Within r²SCAN, orthorhombic Li8SnPbO8 [Amm2] is found to have a cell volume of 381.6 Å³ and a number of formula units Z of 2. Ni8BC3 [P422] was studied in r²SCAN, where its cell volume (Z = 1) equals 102.4 Å³.